crystal	symmetry	system	method	remark	result
Au2Ge2BiSb	Pm	+0.5% axial strain in the [001] direction	GGA-PBEsol	doubtful: the k-mesh, or the interpolation on it, may be too coarse	strain-induced change in total energy 0.177 meV per atom; uniaxial stress (tension positive) 0.146 GPa
α-strontium metasilicate	-	-1.5% (010) biaxial strain, out-of-plane dimension fixed	MACE-MPA-0 (machine-learned potential)	-	strain-induced change in total energy 4.115 meV per atom; average of the two in-plane principal stresses (tension taken as positive) -2.936 GPa
germanium(IV) oxide	C2/m	+1% uniaxial deformation along [001], cell otherwise fixed	rigid-ion Morse (force field)	-	strain-induced change in total energy 0.595 meV per atom; uniaxial stress (tension positive) 0.772 GPa
lanthanum oxyselenide	I4/mmm	(001) in-plane biaxial strain of -1%	MS1	-	strain-induced change in total energy 2.590 meV per atom; average of the two in-plane principal stresses (tension taken as positive) -1.873 GPa
NaLiTa2S4	P-3m1	(0001) in-plane biaxial strain of -0.5%	r²SCAN	-	strain-induced change in total energy 0.622 meV per atom; average of the two in-plane principal stresses (tension taken as positive) -1.208 GPa
L12 Ni3Co	Pm-3m	(001) in-plane biaxial strain of +2.4%	MEAM (force field)	-	strain-induced change in total energy 9.173 meV per atom; average of the two in-plane principal stresses (tension taken as positive) 5.410 GPa
ScSb3Se6	R-3m	(0001) in-plane biaxial strain of -0.5%	rev-vdW-DF2	-	strain-induced change in total energy 0.420 meV per atom; average of the two in-plane principal stresses (tension taken as positive) -0.476 GPa
Cd2SSe	R-3m	+4.5% [1-100]/[11-20] shear strain	SOGGA	-	strain-induced change in total energy 4.115 meV per atom; shearing stress (τ) 1.476 GPa
SiSn	P63mc	-1% biaxial strain in the (0001) plane	r²SCAN+D3(BJ)+SOC	-	strain-induced change in total energy 2.678 meV per atom; average of the two in-plane principal stresses (tension taken as positive) -1.625 GPa
Ru6Al4SiGe	C2/m	+1% uniaxial deformation along [100], cell otherwise fixed	SevenNet-0 (machine-learned potential)	-	strain-induced change in total energy 1.097 meV per atom; uniaxial stress (tension positive) 2.597 GPa
alpha-tetrathiafulvalene (C6H4S4)	P21/c	+1.5% biaxial strain in the (001) plane	PET-OMAD-S+D3(BJ) (machine-learned potential)	-	strain-induced change in total energy 0.455 meV per atom; average of the two in-plane principal stresses (tension taken as positive) 0.356 GPa
Ag2HgSnSTe3	Cm	+1.6% (010) biaxial strain, out-of-plane dimension fixed	r²SCAN	-	strain-induced change in total energy 4.264 meV per atom; average of the two in-plane principal stresses (tension taken as positive) 1.332 GPa